Calculated properties

Sr3Ca4Ag [P4/mmm] was studied in r2SCAN, where its volume per atom equals 42.7 Å³ per atom.
Rb2C6O4Br2·2H2O [P21/c] was studied in r2SCAN + SOC (remark: The undoped crystal's own electrons and holes change the coefficient by 10 μV/K or more up to 10¹⁸ per cm³ at 900 K, and the second set's often at heavier doping and lower temperature too. Those values hang on the gap, and on giving electrons and holes the same relaxation time. r2SCAN usually makes a gap too narrow. HSE06 gives these bands a gap of 2.29 eV), where its Seebeck coefficient α at 900 K without doping equals 382 μV/K.
tetragonal Mg3CdTe4 [P-4m2, no. 115] was studied in r2SCAN and r2SCAN+rVV10 (remark: signs depend on the cell's orientation), where its ionic contribution to the Pockels coefficient r51 equals 0.12 pm/V and its ionic contribution to the Pockels coefficient r13 equals 0.08 pm/V.
Within HSE06, samarium at the strontium position (Sm_Sr) in tetragonal strontium zirconium oxide (remark: The perfect crystal gains by a distortion that a defect or a carrier set off in another calculation, so it is probably unstable at 0 K, and these numbers are for the undistorted form; 4f levels left out) is found to have a transition level ε(0/+) measured from the VBM of 5.22 eV and a transition level ε(0/+) measured down from the CBM of 0.00 eV.
Sc2Zn3Al3 [Pm] was studied in r2SCAN, where its reflectance (λ = 450 nm) equals 51 %, its reflectance (λ = 550 nm) equals 60 %, its reflectance (λ = 633 nm) equals 61 % and its reflectance (λ = 650 nm) equals 61 %.
Within r2SCAN, orthorhombic Ca4NiGa3 [Pmm2, no. 25] is found to have a Ca 3d partial density of states at the Fermi level per eV per Ca atom of 0.34, a Ni 3d partial density of states at the Fermi level per eV per Ni atom of 0.47, a Ga 4s partial density of states at the Fermi level per eV per Ga atom of 0.028 and a Ga 4p partial density of states at the Fermi level per eV per Ga atom of 0.67.
Within r2SCAN+rVV10, NbSi2 (10-11) (P6_222)/ScTe (10-10) (P6_3/mmc) is found to have an interface separation energy of 0.992 J m-2, a shortest interatomic distance across the interface of 2.64 Å and a work function difference (film minus the substrate) of 0.961 eV.
Within HSE06, orthorhombic LiZr2N3 [Cmcm, no. 63] is found to have a volume per atom of 13.7 Å³ per atom.
Ce [Cmcm] was studied in r2SCAN, where its nearest-neighbour spacing d(Ce–Ce) equals 2.86 Å.
Lithium at the strontium position (Li_Sr) in orthorhombic Sr3AlP3 [Cmce, no. 64] (at (0, 0.17, 0.15), Wyckoff 8f, defect E_form minimized over allowed chemical potentials) was studied in r2SCAN+rVV10 with HSE06 band edges (remark: further charges may be stable), where its ΔHf (EF = E_VBM + Eg/2) equals 1.23 eV.
Within r2SCAN+rVV10 shifted to the HSE06 gap, triclinic C6H6N4O4 [P-1, no. 2] is found to have a computed absorption onset relative to the band gap of 0.02 eV, a threshold energy for direct absorption of 10 per micrometer of 2.56 eV, a direct optical absorption coefficient α at λ = 589 nm of 0.00 per μm and a photovoltaic efficiency limit of a 0.5 μm film from direct optical transitions of 14.5 %.
Ta2Zn3Al3 [Pmmm] was studied in r2SCAN, where its average Bader charge of Ta equals -0.20 e, its average Bader charge of Zn equals -0.52 e and its average Bader charge of Al equals 0.66 e.
Within HSE06, orthorhombic RhSbSe [Pca2_1, no. 29] is found to have a computed minimum direct band gap of 1.46 eV, a computed band-gap energy (incl. SOC) of 1.15 eV and a computed SOC-corrected minimum direct gap of 1.42 eV.
Conduction electrons in stannite-type copper magnesium tin selenide was studied in HSE06 + SOC, where its thermopower at 600 K for a doping level of 1e+18 cm⁻³ equals -332 μV/K, its thermopower at 600 K for a doping level of 1e+19 cm⁻³ equals -155 μV/K and its thermopower at 600 K for a doping level of 1e+20 cm⁻³ equals -66 μV/K.
The (010) face of kyanite (Al2SiO5) (outermost layer Al2O4, subsurface AlSi2O4) was studied in r2SCAN, where its out-of-plane displacement of outer oxygen atoms (positive away from the slab centre) equals -0.01 Å and its out-of-plane displacement of outer aluminum atoms (positive away from the slab centre) equals -0.36 Å.
monoclinic V2Te3 [C2/m, no. 12] was studied in r2SCAN+rVV10, where its bulk modulus divided by modulus of rigidity equals 1.75, its longitudinal wave velocity equals 2.90 km s⁻¹, its transverse sound velocity equals 1.65 km s⁻¹, its average sound speed v_avg equals 1.83 km s⁻¹, its Debye temperature (ΘD) equals 185 K and its lower limit of lattice thermal conductivity equals 0.39 W/(m K).
P4/nmm HfSiS(001) on Immm LiC(011) was studied in r2SCAN+rVV10 with HSE06 band edges (remark: this method failed a lab check: a barrier's change between two metals on one substrate), where its n-type Schottky barrier height equals 2.70 eV and its p-type Schottky barrier height equals 1.94 eV.
Within r2SCAN+rVV10, rhombohedral Ga2B2N3P [R3m, no. 160] is found to have an E_f of -0.48 eV/atom.
Within r2SCAN, tetragonal Mg2TeSe [I-42d, no. 122] is found to have a refractive index for light polarized perpendicular to the c axis of 2.161 and an index of refraction for c-polarized light of 2.163.
triclinic MgRu3Si4 [P-1, no. 2] was studied in r2SCAN+rVV10, where its volume per atom equals 13.9 Å³ per atom.
KNa3TiS4 [P-43m] was studied in PBEsol, where its minimum optical phonon frequency ω_min at the Γ point (imaginary modes negative) equals 50.88 cm⁻¹, its average high-frequency dielectric constant equals 2.976, its long-wavelength index of refraction (isotropic average) equals 1.725 and its signed birefringence (nε − nω) equals 0.000.
Experimentally, unstrained Li2O (Fm-3m) has a density of 2.013 g/cm³ (given as specific gravity). Within PBEsol, antifluorite lithia (ε_biax = -1.5% in the (110) plane) is found to have a volumetric mass density of 2.107 g/cm³, a mean nearest-neighbour distance of 1.957 Å, a min. O–1NN distance of 1.957 Å, a maximum distance from O to its first-shell neighbors of 1.984 Å and a strain along the (110) plane normal of 0.684 %.
Nitrogen at the selenium position (N_Se) in monoclinic Sr2Sb2O2Se3 [C2/m, no. 12] (4i site at (0.37, 0, 0.3), under the growth conditions most favorable for the defect) was studied in r2SCAN with HSE06 band edges (remark: By its imaginary polar vibration the perfect crystal would distort at 0 K, and these numbers are for the undistorted form), where its formation energy in the 0 charge state with the Fermi level at the valence band maximum equals 2.85 eV and its formation energy in the -1 charge state with the Fermi level at the valence band maximum equals 2.85 eV.
cubic Cs2AgRhF6 [Fm-3m, no. 225] was studied in PET-MAD-S 1.6 (machine-learned potential), where its longitudinal sound speed in the polycrystalline material equals 3.591 km s⁻¹, its transverse sound velocity vt of the polycrystalline aggregate equals 1.624 km s⁻¹ and its Debye characteristic temperature from elastic data equals 210.5 K.